## rubidium vanadium telluride (RbV5Te8) (space group C2/m, no. 12)
r²SCAN+rVV10 results
Fermi-level DOS including spin-orbit effects: 0.40 per eV per atom

## intermetallic RhPtAuIn (space group Pmmm, no. 47)
r²SCAN results
Bader partial charge averaged over Rh sites: -0.16 e
Bader partial charge averaged over Pt sites: -0.52 e
Bader partial charge averaged over Au sites: -0.32 e
Bader partial charge averaged over In sites: 1.00 e